First-principles data

## Ca3LaBi3 (R3c, no. 161)
r2SCAN+rVV10 results
conventional cell volume (hexagonal axes): 1367 Å³
number of atoms in the cell: 42

## SmVO4 (I41/a)
DFT-r2SCAN results
conventional cell volume (Z = 4): 298.1 Å³
volume per atom: 12.42 Å³

## C22H26N4O2S2 (P-1, no. 2)
r2SCAN+rVV10 results
conventional cell volume: 515.8 Å³
number of atoms in the cell: 56

## LiAgO (P-42m, no. 111)
DFT-PBE results
conventional cell volume: 180.0 Å³
number of formula units Z: 4

## sodium arsenide (Fm-3m, no. 225)
PW91 results
conventional cell volume (16 atoms): 370.1 Å³
volume per atom: 23.13 Å³

## thorium monoselenide (Fm-3m, no. 225)
DFT-r2SCAN results
conventional cell volume (8 atoms): 209.9 Å³
volume per atom: 26.24 Å³

## SnSiO4 (Pmma, no. 51)
PET-MAD-S 1.6 (machine-learned potential) results
conventional cell volume (12 atoms): 264.1 Å³

## CuMn2Sb2O6(OH)4 (P21/c, no. 14)
PBE0 results
conventional cell volume: 364.0 Å³
number of formula units Z: 2

## Cu3TiTe4 (P-43m)
r2SCAN+rVV10 results
conventional cell volume (8 atoms): 200.0 Å³

## RbMgAuSe2 (Cmme, no. 67)
PET-OMAD-S (machine-learned potential) results
conventional cell volume (Z = 4): 549.0 Å³

## WMoC (R3m, no. 160)
DFT-PBE results
conventional cell volume (hexagonal axes): 112.2 Å³
number of formula units Z: 3
volume per atom: 12.47 Å³

## Na2Ag2Al (Immm, no. 71)
DFT-HSE06 results
conventional cell volume (Z = 2): 238.1 Å³